When RbK2CdCl5 (space group Immm) is calculated with r²SCAN+rVV10, the m_e*[100] is 0.43 m0, the effective electron mass in the b direction is 0.56 m0 and the electron m* (∥ c) is 0.66 m0. When the (101) surface of tetragonal EuRu2As2 (space group I4/mmm) (3.9 Å slab) is calculated with DFT-PBEsol, the D(E) averaged from about 0.2 eV below to about 0.2 eV above E_F is 1.315 states/eV per atom, the spin polarization P close to the Fermi level is 48.27 % and the largest local magnetic moment (spin contribution) is 6.780 μB. When holes in Ba5Ta4O15 (space group P-3m1) is calculated with HSE06 with spin–orbit coupling, the Seebeck coefficient (1e+18 cm⁻³ doping, 900 K) is 800 μV/K, the Seebeck coefficient (1e+19 cm⁻³ doping, 900 K) is 602 μV/K, the Seebeck coefficient (1e+20 cm⁻³ doping, 900 K) is 405 μV/K and the Seebeck coefficient (1e+21 cm⁻³ doping, 900 K) is 218 μV/K. When cubic Hf3ZrN (space group Pm-3m) is calculated with vdW-DF-C09, the D(E) averaged from about 0.2 eV below to about 0.2 eV above E_F is 0.823 states/eV per atom. We ran DFT-r2SCAN on Mg4Cd3O7 (space group I4/mmm) (remark: without LO-TO splitting) and found that its highest optical phonon frequency at Γ is 680 1/cm. We ran DFT-r2SCAN on Sr3AlSn2 (space group Pnma) and found that its mean Bader atomic volume of strontium is 23.4 Å^3, its mean Bader atomic volume of aluminum is 27.2 Å^3 and its mean Bader atomic volume of tin is 54.8 Å^3. We ran r²SCAN with HSE06 band edges on interstitial La in La3InO6 (space group Cmc21) (remark: further charges may be stable) and found that its 0–0 transition energy for hole capture starting from charge state +1 is 2.63 eV, its Franck–Condon relaxation energy on hole trapping by the +1 charge state is 1.10 eV, its mean phonon energy E_ph for capture of a hole by the +1 charge state is 41 meV, its lower bound on the Huang–Rhys factor S for hole capture in charge state +1 is 27.2, its ΔE_b (classical, nonradiative hole capture, q = +1) is 0.53 eV and its emission peak energy for radiative hole capture in charge state +1 is 1.53 eV. We ran HSE06 with spin–orbit coupling on n-type carriers in cubic ordered Hg0.125Cd0.875Te (space group F-43m) and found that its (PF/τ)_max (300 K) is 1.1 ×10¹⁰ W/(m K² s), its (PF/τ)_max (600 K) is 3.1 ×10¹⁰ W/(m K² s) and its (PF/τ)_max (900 K) is 5.5 ×10¹⁰ W/(m K² s).